DFT results

r2SCAN+U run on La3Mo14O30 (space group P1) finished: total magnetic moment per atom = 0.00 μB per atom
r²SCAN run on Y16Ru15SbO48 (space group P-1) (remark: the magnetic order is undecided) finished: total magnetic moment per atom = 0.16 μB per atom
HSEsol run on Fe2RuGa3 (space group P4/mmm) (remark: doubtful: it relaxed to a cell whose proportions differ from the given one's by over 8%) finished: total magnetic moment per atom = 0.91 μB per atom
r²SCAN run on TcAlSi (space group I4mm) finished: total magnetic moment per atom = 0.00 μB per atom
r2SCAN+U run on Rb2BaCr3F12 (space group R-3m) finished: total magnetic moment per atom = 0.56 μB per atom
r²SCAN run on Sc4Ga3Sn (space group Imm2) finished: total magnetic moment per atom = 0.00 μB per atom
r²SCAN run on HfTiO4 (space group C2/m) finished: total magnetic moment per atom = 0.00 μB per atom
r²SCAN run on Cu2BeSnS4 (space group I-42m) finished: total magnetic moment per atom = 0.00 μB per atom
r2SCAN+rVV10 run on CoTe3 (space group Im-3) finished: total magnetic moment per atom = 0.38 μB per atom
r²SCAN run on MnPt (space group Pmma) finished: total magnetic moment per atom = 0.00 μB per atom
HISS run on CoNi2Ga (space group P4/mmm) finished: total magnetic moment per atom = 0.64 μB per atom
r2SCAN+rVV10 run on KAg3Te2 (space group P-1) finished: total magnetic moment per atom = 0.00 μB per atom
r²SCAN run on La2MnN4 (space group Pnma) finished: total magnetic moment per atom = 0.14 μB per atom
HSE06 run on CsBa2Be2(BC4O12)(CO3)2 (space group I-42d) finished: total magnetic moment per atom = 0.00 μB per atom
r²SCAN run on LaPdAuO4 (space group C2/c) finished: total magnetic moment per atom = 0.00 μB per atom
r²SCAN run on Mn4Co3 (space group R-3) finished: total magnetic moment per atom = 1.87 μB per atom
r²SCAN run on Sr3Ca2 (space group R-3m) finished: total magnetic moment per atom = 0.00 μB per atom
r2SCAN+rVV10 run on Cr2ZrTe4 (space group C2/m) finished: total magnetic moment per atom = 1.10 μB per atom
r2SCAN+rVV10 run on Ba3VS5 (space group Pnma) finished: total magnetic moment per atom = 0.00 μB per atom
r²SCAN run on FeAuO (space group Cm) finished: total magnetic moment per atom = 0.64 μB per atom
r2SCAN+U+rVV10 run on CsIn2TiBr6 (space group Cm) finished: total magnetic moment per atom = 0.00 μB per atom
r2SCAN+rVV10 run on Si8BC8P (space group P3m1) finished: total magnetic moment per atom = 0.00 μB per atom
r²SCAN run on Sr2MnWO6 (space group P2_1/c), biaxially strained by +0.8% in the (100) plane (remark: not the ground state) finished: total magnetic moment per atom = 0.50 μB per atom
r²SCAN run on Rb2CdZn3F12 (space group R-3m) finished: total magnetic moment per atom = 0.11 μB per atom
PBEsol run on BaIr (space group R-3m), at 2 GPa (remark: doubtful) finished: total magnetic moment per atom = 0.19 μB per atom
r²SCAN run on ScGaO2 (space group P-3) finished: total magnetic moment per atom = 0.00 μB per atom
rVV10 run on CoNi3S4 (space group P-43m) finished: total magnetic moment per atom = 0.18 μB per atom
r²SCAN run on CuMnCrS4 (space group Imma) finished: total magnetic moment per atom = 0.86 μB per atom
HSE06 run on CoMnO3 (space group R3), using the CoNbO3 cell parameters finished: total magnetic moment per atom = 0.60 μB per atom; vs lab value: unstrained CoMnO3 (ilmenite, R-3): saturation moment per atom = 0.144 μB (extrapolated to 0 K and infinite field)
r²SCAN run on AcAsSe (space group Pnma) finished: total magnetic moment per atom = 0.00 μB per atom
r2SCAN+rVV10 run on Na2SnGeBr6 (space group R3) finished: total magnetic moment per atom = 0.00 μB per atom
r²SCAN run on NaCaPuF6 (space group P3) finished: total magnetic moment per atom = 0.00 μB per atom